Computed values

DFT (r2SCAN) gives Au2InSr8 (C2/m) a Sr–Au nearest-neighbor distance of 3.24 Å and a Sr–In nearest-neighbor distance of 3.54 Å.
DFT (r2SCAN) gives YTh2B6C3 (P6/mmm) an yttrium 4d density of states at the Fermi energy per eV per yttrium atom of 0.39, a thorium 6d density of states at the Fermi energy per eV per thorium atom of 0.20, a thorium 5f density of states at the Fermi energy per eV per thorium atom of 0.28, a boron 2p density of states at the Fermi energy per eV per boron atom of 0.11 and a carbon 2p density of states at the Fermi energy per eV per carbon atom of 0.18.